tetragonal ZnSr2N2 (I4/mmm) was studied in DFT (PBEsol), where its calculated band-gap energy equals 0.77 eV.